Compound; Symmetry; Theory; Result
tetragonal Ca2Ag3Zn4In; P-4m2; r²SCAN; "abs(C_Q) for In 120 MHz; In NQR frequency ν_NQR (highest line) 20.1 MHz"
triclinic Li2BaPtCl8; P-1; r2SCAN+rVV10; "abs(C_Q) for Ba 72.0 MHz; Ba NQR frequency ν_NQR (highest line) 36.6 MHz"
tetragonal Sr2CoScAsO3; P4/nmm; r²SCAN; "abs(C_Q) for Sc 32.7 MHz; Sc NQR frequency ν_NQR (highest line) 7.01 MHz; electric field gradient V_zz at As 0.41 ×10²¹ V/m²; As quadrupolar asymmetry parameter η_Q 0.00; abs(C_Q) for As 3.07 MHz; As NQR frequency ν_NQR (highest line) 1.54 MHz"
tetragonal LaMn2Si2; I4/mmm; r²SCAN; "abs(C_Q) for Mn 2.62 MHz; Mn NQR frequency ν_NQR (highest line) 0.785 MHz; electric field gradient V_zz at Si 3.19 ×10²¹ V/m²; Si quadrupolar asymmetry parameter η_Q 0.00"
monoclinic BaLa2IrO6(O2); P2/m; r²SCAN; "abs(C_Q) for La 36.7 MHz; La NQR frequency ν_NQR (highest line) 7.61 MHz"
monoclinic Ba2SbO2SI; P21/m; r2SCAN+rVV10; "abs(C_Q) for O 5.09 MHz; O NQR frequency ν_NQR (highest line) 1.52 MHz; electric field gradient V_zz at S 10.5 ×10²¹ V/m²; S quadrupolar asymmetry parameter η_Q 0.35; abs(C_Q) for S 17.6 MHz; S NQR frequency ν_NQR (highest line) 8.98 MHz"
pyrophanite (manganese titanate); -; r2SCAN+U; "abs(C_Q) for Ti 15.4 MHz; Ti NQR frequency ν_NQR (highest line) 3.31 MHz; electric field gradient V_zz at O -2.10 ×10²¹ V/m²; O quadrupolar asymmetry parameter η_Q 0.72; abs(C_Q) for O 1.30 MHz; O NQR frequency ν_NQR (highest line) 0.361 MHz"
tetragonal La2Pt4GeP3; P-4m2; r²SCAN; "abs(C_Q) for Ge 43.6 MHz; Ge NQR frequency ν_NQR (highest line) 7.26 MHz"
tetragonal La2Ni3AlSi4; P-4m2; r²SCAN; "abs(C_Q) for Al 5.17 MHz; Al NQR frequency ν_NQR (highest line) 1.55 MHz"
orthorhombic Gd2Cu2Tl; Cmmm; r²SCAN; "abs(C_Q) for Cu 30.7 MHz; Cu NQR frequency ν_NQR (highest line) 15.5 MHz; electric field gradient V_zz at Tl -24.5 ×10²¹ V/m²; Tl quadrupolar asymmetry parameter η_Q 0.89"
tetragonal Ca5Al2Bi; I4/mcm; r²SCAN; "abs(C_Q) for Bi 25.1 MHz; Bi NQR frequency ν_NQR (highest line) 4.19 MHz"
rhombohedral SrCa2Ni9; R-3m; r²SCAN; "abs(C_Q) for Ca 0.282 MHz; Ca NQR frequency ν_NQR (highest line) 0.060 MHz"
BaSr2Al; P4/mmm; r²SCAN; "abs(C_Q) for Al 3.89 MHz; Al NQR frequency ν_NQR (highest line) 1.17 MHz"
CaLaRh4In2; P-6m2; r²SCAN; "abs(C_Q) for La 8.05 MHz; La NQR frequency ν_NQR (highest line) 1.73 MHz; electric field gradient V_zz at In 16.7 ×10²¹ V/m²; In quadrupolar asymmetry parameter η_Q 0.00; abs(C_Q) for In 311 MHz; In NQR frequency ν_NQR (highest line) 51.8 MHz"
tetragonal Ti3CuZn2; P4/mmm; r²SCAN; "abs(C_Q) for Zn 12.8 MHz; Zn NQR frequency ν_NQR (highest line) 3.85 MHz"
tetragonal Mg2NbIr5B2; P4/mbm; r²SCAN; "abs(C_Q) for Nb 35.9 MHz; Nb NQR frequency ν_NQR (highest line) 5.99 MHz"
RbSb(AsO4)2; P-3; r²SCAN; "abs(C_Q) for Sb 18.4 MHz; Sb NQR frequency ν_NQR (highest line) 5.52 MHz; electric field gradient V_zz at As -13.2 ×10²¹ V/m²; As quadrupolar asymmetry parameter η_Q 0.00; abs(C_Q) for As 99.5 MHz; As NQR frequency ν_NQR (highest line) 49.8 MHz"
tetragonal CsScO2; I-42d; r²SCAN; "abs(C_Q) for Sc 7.67 MHz; Sc NQR frequency ν_NQR (highest line) 1.64 MHz; electric field gradient V_zz at O -1.57 ×10²¹ V/m²; O quadrupolar asymmetry parameter η_Q 0.66; abs(C_Q) for O 0.973 MHz; O NQR frequency ν_NQR (highest line) 0.272 MHz"
rhombohedral BiMgF6; R-3; r²SCAN; "abs(C_Q) for Mg 0.935 MHz; Mg NQR frequency ν_NQR (highest line) 0.281 MHz; electric field gradient V_zz at F 12.6 ×10²¹ V/m²; F quadrupolar asymmetry parameter η_Q 0.18"
ABW-type LiZnAsO4·H2O; -; r²SCAN; "abs(C_Q) for Zn 7.25 MHz; Zn NQR frequency ν_NQR (highest line) 2.16 MHz; electric field gradient V_zz at As -2.15 ×10²¹ V/m²; As quadrupolar asymmetry parameter η_Q 0.55; abs(C_Q) for As 16.2 MHz; As NQR frequency ν_NQR (highest line) 8.49 MHz"
rhombohedral MnMoF6; R-3; r2SCAN+U; "abs(C_Q) for Mo 9.21 MHz; Mo NQR frequency ν_NQR (highest line) 2.76 MHz; electric field gradient V_zz at F 9.69 ×10²¹ V/m²; F quadrupolar asymmetry parameter η_Q 0.20"
hexagonal Hf2VB6; P6/mmm; r²SCAN; "abs(C_Q) for V 1.11 MHz; V NQR frequency ν_NQR (highest line) 0.239 MHz; electric field gradient V_zz at B -0.44 ×10²¹ V/m²; B quadrupolar asymmetry parameter η_Q 0.27; abs(C_Q) for B 0.430 MHz; B NQR frequency ν_NQR (highest line) 0.218 MHz"
orthorhombic CaAu2Bi; Amm2; r²SCAN; "abs(C_Q) for Bi 198 MHz; Bi NQR frequency ν_NQR (highest line) 30.6 MHz"
rhombohedral Sc2AuAl3; R-3m; r²SCAN; "abs(C_Q) for Al 2.98 MHz; Al NQR frequency ν_NQR (highest line) 0.893 MHz"